Simulation summary

compound; symmetry; theory; lowest plasma frequency of any direction [eV]; highest plasma frequency of any direction [eV]; plasma frequency along a [eV]; plasma frequency along b [eV]; plasma frequency along c [eV]; root-mean-square Fermi velocity [10⁵ m/s]
PdPtTe3; R-3m; r2SCAN meta-GGA; 2.72; 4.46; 4.46; 4.46; 2.72; 6.76